Calculated properties

Formula & Space group & Method & Result \\
\hline
Fe3GaAl2 & No. 123 & r2SCAN meta-GGA & shear modulus 79 GPa; Young's modulus 201 GPa \\
Mn10FeGe9N20 & No. 82 & r2SCAN meta-GGA & shear modulus 66 GPa; Young's modulus 174 GPa \\
NiRh2 & No. 62 & r2SCAN meta-GGA & shear modulus 119 GPa; Young's modulus 305 GPa \\
La2InSi2 & No. 55 & r2SCAN+rVV10 & shear modulus 41 GPa; Young's modulus 102 GPa \\
La2IrGe & No. 11 & r2SCAN meta-GGA & shear modulus 15.1 GPa; Young's modulus 42.4 GPa; Poisson ratio 0.40; density 8.69 g/cm³; hydrostatic bulk modulus 67.5 GPa; universal anisotropy index 2.1 \\
CoNi4Rh2Ir & No. 10 & r2SCAN meta-GGA & shear modulus 119 GPa; Young's modulus 307 GPa; Poisson ratio 0.29; density 11.9 g/cm³; hydrostatic bulk modulus 240 GPa; universal anisotropy index 0.60 \\
mullite-type Bi2Fe4O9 & - & r2SCAN meta-GGA & shear modulus 45 GPa; Young's modulus 115 GPa \\
PtHg2 & No. 123 & GGA-PBEsol & shear modulus 32 GPa; Young's modulus 87 GPa \\
Zn2NF & No. 122 & r2SCAN meta-GGA & shear modulus 18.0 GPa; Young's modulus 50.7 GPa; Poisson ratio 0.41; density 5.16 g/cm³; hydrostatic bulk modulus 90.9 GPa; universal anisotropy index 22 \\
CaZrCo4P4 & No. 123 & r2SCAN meta-GGA & shear modulus 102 GPa; Young's modulus 249 GPa; Poisson ratio 0.22; density 6.14 g/cm³; hydrostatic bulk modulus 148 GPa; universal anisotropy index 0.20 \\
beta-LiVO(PO4) & - & r2SCAN+U & shear modulus 63.6 GPa; Young's modulus 160 GPa; Poisson ratio 0.26; density 3.35 g/cm³; hydrostatic bulk modulus 104 GPa; universal anisotropy index 0.66 \\
BaSb2P & No. 12 & r2SCAN+rVV10 & shear modulus 19.7 GPa; Young's modulus 50.2 GPa; Poisson ratio 0.27; density 5.35 g/cm³; hydrostatic bulk modulus 36.6 GPa; universal anisotropy index 0.87 \\
Sr6Ca7 & No. 166 & r2SCAN meta-GGA & shear modulus 8.8 GPa; Young's modulus 22.0 GPa; Poisson ratio 0.25; density 2.04 g/cm³; hydrostatic bulk modulus 14.8 GPa; universal anisotropy index 1.0 \\
ordered MoTe0.5Se1.5 & No. 156 & r2SCAN+rVV10 & shear modulus 33.8 GPa; Young's modulus 82.0 GPa; Poisson ratio 0.21; density 7.06 g/cm³; hydrostatic bulk modulus 38.1 GPa; universal anisotropy index 3.3 \\
Hf6Pd7Al16 & Fm-3m & r2SCAN meta-GGA & shear modulus 88.4 GPa; Young's modulus 220 GPa; Poisson ratio 0.24; density 8.00 g/cm³; hydrostatic bulk modulus 143 GPa; universal anisotropy index 0.11 \\
BaMgInGe2 & No. 119 & r2SCAN meta-GGA & shear modulus 26.0 GPa; Young's modulus 66.0 GPa; Poisson ratio 0.27; density 5.47 g/cm³; hydrostatic bulk modulus 47.7 GPa; universal anisotropy index 0.36 \\